Calculated properties

According to PET-OMAD-S (machine-learned potential), Sr2InAu3Ge4 (space group P-4m2) has a unit cell volume of 215.9 Å³ and a number of atoms in the cell of 10.
According to PET-OMat-S (machine-learned potential), VO2(R) (remark: doubtful: it relaxed to a cell whose proportions differ from the given one's by over 8%) has a conventional cell volume (Z = 2) of 61.83 Å³.
According to DFT (r2SCAN), BaSr11V24O72 (space group #6) has a unit cell volume of 1358 Å³ and a number of atoms in the cell of 108.
At the PET-OMat-S (machine-learned potential) level, TiNbCN (space group #156) shows a unit cell volume (Z = 1) of 43.59 Å³ and a volume per atom of 10.90 Å³.
At the DFT (r2SCAN) level, A15 Nb3Al (space group Pm-3n) shows a volume of the conventional unit cell of 139.3 Å³ and a number of atoms in the cell of 8.
According to DFT-LDA, Au2GeSiS4 (space group #42) has a unit cell volume of 636.9 Å³ and a number of atoms in the cell of 32.
At the DFT (r2SCAN) level, Hf6Zr2C (space group #139) shows a cell volume of 374.8 Å³ and a number of formula units Z of 2.
At the r2SCAN+D3(BJ) level, MoWReS5Te (space group #8) shows a volume of the conventional unit cell of 346.8 Å³ and a number of atoms in the cell of 18.
At the DFT (r2SCAN) level, Li5Ge3Sb (space group Amm2) shows a unit cell volume (Z = 2) of 314.8 Å³.
At the DFT (r2SCAN) level, TlIrCrO6 (space group #149) (remark: doubtful) shows a cell volume V of 107.0 Å³ and a number of formula units Z of 1.
According to MACE-MPA-0 (machine-learned potential), La3Mg5ScGa6 (space group #22) has a cell volume V of 1413 Å³, a number of atoms in the cell of 60 and a volume per atom of 23.54 Å³.
According to DFT (r2SCAN), V2Te2O9 (space group #14) has a unit cell volume (Z = 4) of 698.9 Å³.